Computed values

| crystal | space group | case | theory | remark | result |
|---|---|---|---|---|---|
| antifluorite sodium selenide | Fm3̄m, no. 225 | vanadium on the sodium site | r2SCAN+rVV10 with HSE06 band edges | - | number of unpaired electrons (q = +2) 2; number of unpaired electrons (q = +1) 3; number of unpaired electrons (q = 0) 4 |
| Ti2Co3Sn2 | R3m | - | DFT (r2SCAN) | the magnetic order is undecided | maximum atomic magnetic moment μ_max 1.38 μB; volume magnetization μ_0M 0.00 T; unsigned degree of spin polarisation at E_F 0.00 % |
| ordered W₀.₅Mo₀.₅O₃ | Amm2, no. 38 | - | r2SCAN+SOC | - | intrinsic carrier concentration at 900 K 5.5e+15 cm⁻³ |
| AsSeCl | C2/m, no. 12 | sheet, thickness of 3 layers | HSE06+D3 | - | cleavage energy E_cl 0.2 J/m² |